First-principles data

orthorhombic Y$_{2}$B$_{4}$C(021) surface (space group Pbam)
functional: the study of adsorption in HSE06 (starting from r2SCAN's structures)
adsorption energy of O by HSE06: -2.649 eV

CaTm2Se4 (space group P2/m), (111) surface
functional: the study of adsorption in HSE06 (starting from r2SCAN's structures)
adsorption energy of O by HSE06: 1.16 eV
adsorption energy of S by HSE06: -0.12 eV
adsorption energy of O less that of S by HSE06: 1.28 eV